We ran Stillinger-Weber (force field) on ZnTe (P63mc) and found that its cell volume (8 atoms) is 227.1 Å³ and its volume per atom is 28.38 Å³.

When SiC3 (P-4m2, no. 115) is calculated with revPBE, the cell volume (Z = 1) is 32.56 Å³.

When BeOsSi (I4mm) is calculated with DFT-r2SCAN, the cell volume is 67.93 Å³, the number of formula units Z is 2 and the volume per atom is 11.32 Å³.

We ran rVV10 on ZrSHBr (Cm, no. 8) and found that its cell volume (Z = 2) is 147.1 Å³.